Formula & Space group & Case & Functional & Remark & Result \\
\hline
V2ZnMgO6 & Cm & - & r2SCAN+U & - & NN V–O separation 1.64 Å; NN Zn–O separation 1.96 Å; NN Mg–O separation 1.99 Å \\
SnGaKTe3 & Cmcm & - & r2SCAN+rVV10 & - & absorption cross section per unit volume of a small sphere in water from 400 to 700 nm 6.9 μm²/μm³; absorption cross section per unit volume of a small sphere in water from 700 to 1350 nm 2.3 μm²/μm³ \\
In2Ba3P4 & C2/c & - & r2SCAN+rVV10 & - & bulk modulus B0 46 GPa \\
glassy SiO2-Y2O3-Sc2O3 (17.3 mol% Y2O3 and 16 mol% Sc2O3, balance SiO2) & - & - & a learned potential & - & density 3.447 g/cm^3; number density n 75.169 atoms/nm³; mean cationic coordination number 5.122 \\
PbV2 & I4/mmm & - & vdW-DF-C09 & - & theoretical electronic band gap 0.00 eV \\
CoSc3 & Immm & - & r²SCAN & - & number of electrons in occupied 3d states per Sc atom 1.9; barycentre of the filled part of the Sc 3d band referenced to the Fermi energy -1.22 eV; number of electrons in occupied 3d states per Co atom 7.9 \\
CuP4 & P21/c & - & r²SCAN & - & reflectance at 450 nm 42 %; reflectance at 550 nm 38 %; reflectance at 633 nm 34 %; reflectance at 650 nm 33 % \\
MgRuP & P4/nmm & - & r²SCAN & - & absorption cross section per unit volume of a small sphere in water from 400 to 700 nm 14 μm²/μm³; absorption cross section per unit volume of a small sphere in water from 700 to 1350 nm 7.0 μm²/μm³ \\
Zn4Zr & Fm-3m & - & r²SCAN & - & E_form -0.28 eV/atom \\
ZnCu2Sr2O2S2 & I4/mmm & mobile holes (h⁺) & HSE06 + SOC & - & 600 K Seebeck coefficient when doped to 1e+18 carriers per cubic centimeter 632 uV/K; 600 K Seebeck coefficient when doped to 1e+19 carriers per cubic centimeter 434 uV/K; 600 K Seebeck coefficient when doped to 1e+20 carriers per cubic centimeter 247 uV/K; 600 K Seebeck coefficient when doped to 1e+21 carriers per cubic centimeter 112 uV/K \\
Cu4La3Sb4O2 & I4/mmm & - & r²SCAN & - & imaginary part of the dielectric constant due to interband transitions at 3 eV 11; imaginary part of the dielectric constant due to interband transitions at 5 eV 7.2 \\
ZnCdTeSe & R3m & - & r2SCAN+rVV10 shifted to the HSE06 gap & - & theoretical energy difference ΔE (absorption onset minus band gap) 0.04 eV; E_onset (direct absorption, α = 10/μm) 3.01 eV; direct absorption coefficient at 589 nm 3.7 per μm; maximum theoretical PV efficiency for a 0.5-micrometer-thick absorber (direct absorption only) 22.3 % \\
Ga5Ni3Sc2 & Cmc21 & - & r²SCAN & - & number of electrons in occupied 3d states per Sc atom 1.9; barycentre of the filled part of the Sc 3d band referenced to the Fermi energy -2.10 eV; number of electrons in occupied 3d states per Ni atom 8.9; barycentre of the filled part of the Ni 3d band referenced to the Fermi energy -2.04 eV; number of electrons in occupied 4s states per Ga atom 1.1; barycentre of the filled part of the Ga 4s band referenced to the Fermi energy -6.75 eV \\
CoLa3Ca & C2/m & - & r²SCAN & - & orbital-resolved DOS at EF for Ca 3d (eV⁻¹ per Ca atom) 0.49; orbital-resolved DOS at EF for La 5d (eV⁻¹ per La atom) 1.12; orbital-resolved DOS at EF for La 4f (eV⁻¹ per La atom) 0.085; orbital-resolved DOS at EF for Co 3d (eV⁻¹ per Co atom) 0.28 \\
LaSi2P6 & Cmc21 & electron self-trapping & r²SCAN & no self-trapped carrier was found & polaron binding energy 0.00 eV \\
TaNbAu & Ima2 & - & DFT-LDA & doubtful: it includes the strain energy of another functional's geometry & E_form 0.10 eV/atom \\
SrBr2 & P42/mnm & (310) surface & r²SCAN & - & surface formation energy 0.26 J m-2 \\
Sn2MgK2S6 & C2/m & 600 K & r2SCAN+rVV10 & - & intragranular κ_lat along the a axis (grain size 100 nm) 1.3 W/m-K; lattice thermal conductivity along the b axis within a single 100 nm grain 1.2 W/m-K; c-axis lattice thermal conductivity of a single 100 nm grain 0.66 W/m-K \\
CuPd6Ba2Ge & C2/m & - & r²SCAN & - & lightness in the CIE L*a*b* color space 77; a* (CIELAB colour) 0.00; CIE b* -2; CIELAB chroma 2 \\
AuBiO3 & Pnma & - & r2SCAN+rVV10 & - & number of electrons in occupied 6s states per Bi atom 1.8; band center ε_6s − E_VBM of occupied Bi states -8.45 eV; number of electrons in occupied 6p states per Bi atom 1.3; band center ε_6p − E_VBM of occupied Bi states -3.70 eV; number of electrons in occupied 5d states per Au atom 8.8; band center ε_5d − E_VBM of occupied Au states -4.38 eV \\
Sr3CoTa2O9 & P-3m1 & - & r2SCAN+U & - & principal EFG component Vzz at the Co site 11.1 ×10²¹ V/m²; ηQ(Co) 0.00; magnitude of e²qQ/h at the Co site 113 MHz; Co NQR frequency ν_NQR (highest line) 24.1 MHz; principal EFG component Vzz at the Ta site 2.53 ×10²¹ V/m²; ηQ(Ta) 0.01 \\
MgZnO2 & Pmc21 & - & GGA-PBEsol & - & min. optical phonon freq. at Γ (imag. as negative) 95.56 cm^-1; average lattice thermal conductivity at 300 K 29.32 W/m-K; average κL at 300 K (isotopically pure) 31.34 W/m-K \\
VPd & P4/nmm & - & DFT-LDA & doubtful & average vF 2.786 10⁵ m/s \\
Mo2SbSe2 & P21/m & - & r²SCAN & - & reflectance at 450 nm 45 %; reflectance at 550 nm 44 %; reflectance at 633 nm 41 %; reflectance at 650 nm 41 % \\
Al(111)/tetragonal HfO2(101), coincidence cell 2 & - & - & r2SCAN+rVV10 & this method failed a lab check: work of separation & separation work 0.915 J m-2 \\
Ta3SiC2 & P63/mmc & - & r²SCAN & - & net magnetization 0.00 Bohr magnetons per atom \\
Cd2AgCu3Si2Te8 & C2 & - & HSE & - & a-axis length 8.778 Å; cell parameter along the b axis 12.05 Å; c-axis length 8.778 Å; density 5.723 g/cm^3; mean nearest-neighbour distance 2.600 Å; β (conventional cell) 90.03 deg \\
Al2Zn3Y3 & Cmcm & - & r²SCAN & metallic, and in good metals electrons carry most of the heat & ratio of bulk modulus to shear modulus 1.76; vl 5.05 km/s; transverse wave speed cT 2.87 km/s; average sound velocity 3.19 km/s; T_Debye 343 K; κ_min 0.78 W/m-K \\
LaScPt2 & Amm2 & on the lattice of LaYPt2 & GGA-PBEsol & - & min. optical phonon freq. at Γ (imag. as negative) 43.72 cm^-1 \\
In2Cu2Rh4BC & I4/mmm & - & mBEEF & - & theoretical electronic band gap 0.00 eV \\
defect stannite zinc selenogallate & I-42m & - & r²SCAN & - & density-of-states mass of conduction electrons 0.16 m_0; effective density of states in the conduction band at 300 K 1.6e+18 per cm³; CB1–CB2 separation 1.25 eV; hole effective mass 0.61 m_0; valence-band density-of-states effective mass 1.8 m_0; valence-band effective DOS at 300 K 6.3e+19 per cm³ \\
AlW2B2 & P4/mbm & - & r²SCAN & - & density 12.76 g/cm^3; energy relative to competing phases 4 meV/atom; cohesive energy 6.72 eV/atom; electronic DOS g(EF) 0.35 per eV per atom \\